Simulation summary

## monoclinic Al₈O₅(BO₄)(BO₃)₃ (#12)
DFT (r2SCAN) results
elastic modulus c44: 104 GPa
elastic modulus c55: 96.1 GPa
elastic modulus c66: 102 GPa
elastic modulus c15: -7.4 GPa
elastic modulus c25: 5.0 GPa
elastic modulus c35: -13.2 GPa

## Ba4FeTaO8 (Cmmm), at 300 K
r²SCAN+U results
κL along a: 5.0 W/m·K
κ_lat (b axis): 3.6 W/m·K
κL,c: 4.8 W/m·K

## tetragonal RuIr₈ (#139)
DFT (r2SCAN) results
mass density: 21.44 g/cc
energy relative to the most stable decomposition products: -6 meV/atom
cohesive energy per atom: 7.04 eV per atom
DOS at EF: 0.72 per eV per atom

## Bi3Mg2Sb3O14 (R-3m), electrons
r²SCAN + SOC results
thermopower S with 1e+18 carriers/cm³ at room temperature: -485 μV/K
thermopower S with 1e+19 carriers/cm³ at room temperature: -290 μV/K
thermopower S with 1e+20 carriers/cm³ at room temperature: -123 μV/K
thermopower S with 1e+21 carriers/cm³ at room temperature: -68 μV/K

## monoclinic KNaHfO₃ (#15)
DFT (r2SCAN) results
VB1–VB2 splitting: 0.01 eV

## hexagonal Eu₄OCl₆ (#186)
r²SCAN+rVV10 results
root-mean-square displacement of Eu along one axis at 298 K: 0.116 Å
root-mean-square displacement of O along one axis at 298 K: 0.105 Å
root-mean-square displacement of Cl along one axis at 298 K: 0.129 Å

## orthorhombic CsNaPdBi₂ (#63)
r²SCAN+rVV10 shifted to the HSE06 gap results
refractive index in the long-wavelength limit: 3.85
clamped-ion dielectric permittivity ε(∞): 14.8
refractive index at 589 nm: 2.96
long-wavelength refractive-index anisotropy: 0.019
birefringence at 589 nm: 1.401
E_onset (direct absorption, α = 1/μm): 1.10 eV

## monoclinic Pt₂Pd₈Sn (#12)
hybrid DFT (HSE06) results
calculated VBM–CBM gap: 0.00 eV

## langasite-type Sr₃Ga₃NbSi₂O₁₄
DFT (r2SCAN) results
conduction-band Fröhlich electron–phonon coupling constant: 5.05
Eb (electron polaron): 304 meV
mean LO phonon frequency ωLO: 55 meV

## Ti3NbN (Pm-3m)
DFT (r2SCAN) results
L* value: 79
a* coordinate in CIELAB color space: 0.00
b* value: 0.00
C* (CIELAB color): 0.00

## orthorhombic BaCaO₂ (#62)
DFT (r2SCAN) results
bulk modulus B0: 84 GPa

## rhombohedral KNa₂Cu₃P₂ (#166)
PET-OMAD-S (machine-learned potential) results
formation energy: -0.33 eV per atom

## Cu2CdGeTe2S2 (C2)
DFT (r2SCAN) results
formation energy: -0.34 eV per atom

## TiNb2O7 (Cm)
DFT (r2SCAN) results
distance between the nearest titanium and oxygen atoms: 1.73 Å
distance between the nearest niobium and oxygen atoms: 1.81 Å

## tetragonal Mg₄In (#87)
DFT (r2SCAN) results
5s-projected local density of states at the Fermi level per eV per indium atom: 0.067
5p-projected local density of states at the Fermi level per eV per indium atom: 0.50

## orthorhombic C₉H₈OS (#19)
r²SCAN+rVV10 results
number of electrons in occupied 3p states per S atom: 2.8
centre of gravity of the occupied S 3p states with respect to the top of the valence band: -4.75 eV